First-principles data

compound; symmetry; theory; result
trigonal SSeW; P-3m1; PET-OMat-S+D3(BJ) (machine-learned potential); "cell volume V (6 atoms) 112.8 Å³; volume per atom 18.80 Å³"
rhombohedral AsInTe2; R-3m; HSE06+D3; cell volume V (hexagonal axes, 12 atoms) 321.7 Å³
trigonal Ca2O3Sr; P-3m1; r²SCAN; "cell volume V (Z = 1) 89.22 Å³; volume per atom 14.87 Å³"
hcp Ag; P63/mmc; PBE; cell volume V (2 atoms) 35.69 Å³
In2Se5; I4/m; vdW-DF-cx; "cell volume V (14 atoms) 369.6 Å³; volume per atom 26.40 Å³"
orthorhombic MnMoNb6; Fmmm; MACE-MPA-0 (machine-learned potential); "cell volume V 544.6 Å³; number of atoms in the cell 32"
monoclinic AlO4W; C2/m; HSE06; cell volume V (24 atoms) 236.1 Å³
L12 FeNi3; Pm-3m; PBEsol; "cell volume V (Z = 1) 42.42 Å³; volume per atom 10.61 Å³"